BeZn3S2TeSe (Amm2); r2SCAN; unit-cell volume 336.6 Å³; number of formula units Z 2
PbTb₂I₂ (#164); r2SCAN+rVV10; unit-cell volume 178.0 Å³; number of atoms in the cell 5
Na₂AcYTe₄ (#10); PET-OMat-S (machine-learned potential); unit-cell volume 279.1 Å³; number of atoms in the cell 8; volume per atom 34.88 Å³
ScMoC2 (P63/mmc); r2SCAN; unit-cell volume (Z = 2) 88.64 Å³
ordered Hg₀.₅Zn₀.₅Te (#160); LDA; unit-cell volume (hexagonal axes, 12 atoms) 363.3 Å³
cesium silicofluoride (Cs₂SiF₆) (#225); r2SCAN; unit-cell volume (36 atoms) 703.1 Å³; volume per atom 19.53 Å³
NbVO4F2 (P3); r2SCAN+rVV10; unit-cell volume (24 atoms) 297.6 Å³
PdRh₂Ga₃ (#123); PET-OMat-S (machine-learned potential); unit-cell volume (6 atoms) 86.45 Å³
RbNaTeBr4Cl2 (C2); LDA; unit-cell volume (18 atoms) 601.5 Å³
Rh₂NbIn (#139); r2SCAN+rVV10; unit-cell volume (Z = 2) 127.0 Å³
HfCuIn (P-62m); PBEsol; unit-cell volume 158.9 Å³; number of atoms in the cell 9
RuIr3O8 (R-3); PBEsol; unit-cell volume (hexagonal axes) 344.8 Å³; number of atoms in the cell 36
CaZn₂ (#74); OFR2; unit-cell volume (12 atoms) 240.0 Å³; volume per atom 20.00 Å³
Al3BP3As (Pmm2); r2SCAN; unit-cell volume 148.7 Å³; number of formula units Z 1; volume per atom 18.59 Å³
Cu₂GeTeSe₂ (#36); HSE06+D3; unit-cell volume 535.9 Å³; number of formula units Z 4; volume per atom 22.33 Å³
Be9O6N2 (P63/mmc); PBEsol; unit-cell volume (34 atoms) 233.9 Å³